{"compound": "Au₆Pd", "space_group": "P4/mmm", "method": "SOGGA", "unit cell volume [Å³]": 123.6, "number of formula units Z": 1, "volume per atom [Å³]": 17.66}
{"compound": "Ba₂O₆TiZr", "space_group": "P4/mmm", "method": "r2SCAN", "unit cell volume (10 atoms) [Å³]": 138.1}